DFT results

Calculations on NiRhAl2 (R3m) (on the lattice of NiAgAl2) with DFT-HSE06 yield a softest optical mode frequency at q = 0 (negative if unstable) of 62.33 1/cm.
With MEAM (force field), we obtain for L12 Co₃Ti (Pm3̄m) (ε_biax = +2.4% in the (110) plane, all other strains zero) a softest optical mode frequency at q = 0 (negative if unstable) of 159.6 1/cm.
Calculations on LuTaN2O (Fmmm) with DFT-HSE06 yield a hole eff. mass (directional harmonic avg.) of 0.345 m0 and a median optical excitation energy of 6.226 eV.
Calculations on Tl₂RbKO₂ (Cm) (-1.6% isotropic strain within the (010) plane) with EV93 yield a mean electronic dielectric constant ε∞ of 4.735 and a directionally averaged long-wavelength refractive index of 2.176.
Calculations on a Hᵢ-Te_As pair in GaAs with DFT-r2SCAN yield a binding energy (positive means attraction) for Te_As• + Hᵢ• ⇌ (Te_As-Hᵢ)•• of -0.38 eV and a binding energy (positive means attraction) for Te_As• + Hᵢ′ ⇌ (Te_As-Hᵢ)× of 0.77 eV.
With DFT-HSE06, we obtain for Ca₂SrNSb (P4/mmm) a computed lowest direct band-gap energy E_dir of 0.944 eV.
Calculations on CoCs₂Se₂ (Ibam) with r2SCAN+rVV10 yield a splitting between the top valence band and the next same-spin band of 0.00 eV.
Calculations on a (213̄1)-oriented surface of Al₃MnCa₂ (R3̄m) with DFT-r2SCAN yield a specific surface energy of 1.06 J m-2.
With DFT-r2SCAN, we obtain for Hf₄CaS₈ (R3̄m) an incompressibility of 48 GPa.
With DFT-r2SCAN, we obtain for FePdAl2 (P4/mmm) a maximum spin moment within an atomic sphere of 1.38 μ_B.
With DFT-r2SCAN, we obtain for Rh₅MgY₄ (P4/mmm) a spectral reflectance R(λ) at 450 nm of 33 %, a spectral reflectance R(λ) at 550 nm of 50 %, a spectral reflectance R(λ) at 633 nm of 56 % and a spectral reflectance R(λ) at 650 nm of 57 %.
With r2SCAN, against HSE06's band edges, we obtain for Fe on Sc's site in Sc4Hf3O12 (P-1) a donor ionization energy of 4.67 eV, an acceptor energy level EA measured from the top of the valence band of 3.49 eV and an energy separation between the deepest defect level and the nearest band edge of 2.53 eV.